Calculated properties

| crystal | space group | case | theory | remark | result |
|---|---|---|---|---|---|
| UHTeI | R3m, #160 | - | r2SCAN+rVV10 | - | 6d-projected electron count per U site in the occupied bands 2.6; 5f-projected electron count per U site in the occupied bands 2.9; centre of gravity of the occupied U 5f states with respect to the Fermi energy -0.76 eV; 1s-projected electron count per H site in the occupied bands 1.0; centre of gravity of the occupied H 1s states with respect to the Fermi energy -4.06 eV; 5s-projected electron count per Te site in the occupied bands 1.7 |
| Pt₇Cu | Fm3̄m, #225 | - | r²SCAN | - | Pt–Cu nearest-neighbor distance 2.76 angstrom; first-neighbor distance r(Pt–Pt) 2.76 angstrom |
| TiVC2 | P63/mmc | - | r²SCAN | - | Curie temperature 202 K; mean-field critical temperature 279 K; Curie-Weiss temperature θ_CW 279 K; spin wave (SW) bandwidth W_SW 338 meV |
| ZrNbRuC | P6₃mc, #186 | - | MACE-MPA-0 (machine-learned potential) | - | softest optical mode frequency at q = 0 (negative if unstable) 37.08 cm-1 |
| TiMn₆Sn₆ | P6/mmm, #191 | Mössbauer hyperfine parameters of 119Sn | r²SCAN | - | ⟨δ⟩ relative to CaSnO₃ or SnO₂ 1.84 mm/s |
| Cs₂LiCu₃F₁₂ | R3̄m, #166 | - | r²SCAN | - | unsigned quadrupole coupling constant (QCC) of Li 0.018 MHz; highest Li NQR frequency 0.009 MHz; principal component of the electric field gradient at the copper site -8.51 ×10²¹ V/m²; EFG asymmetry parameter η at the Cu site 0.01; unsigned quadrupole coupling constant (QCC) of Cu 45.2 MHz; highest Cu NQR frequency 22.6 MHz |
| La₃V₂O₇ | I4/mmm, #139 | - | r²SCAN | not the ground state | V/N 13 A^3/atom |
| YFeC₂ | Cc, #9 | - | r²SCAN | - | ρ × λ (worst axis) 317 ×10⁻¹⁶ Ω m² |
| terbium (0001) (P6₃/mmc) grown on magnesium fluoride (100) (P4₂/mnm) | - | - | r2SCAN+rVV10 | this method failed a lab check: work of separation | ideal work of separation 0.95 J m⁻² |
| Ga₄NP₂As | Cm, #8 | -3% axial strain in the [001] direction | GFN1-xTB (tight binding) | - | V/N 20 A^3/atom |
| Er₂Cu(SO₄)₂(TeO₃)₂ | P1̄, #2 | - | r²SCAN | - | average self-force constant of Er 209 N/m; average self-force constant of Cu 206 N/m; average self-force constant of Te 464 N/m; average self-force constant of S 1234 N/m; average self-force constant of O 304 N/m |
| Ca(AsF₆)₂ | P4̄m2, #115 | - | r2SCAN and r2SCAN+rVV10 | - | largest electronic linear electro-optic coefficient r^el 0.39 pm/V |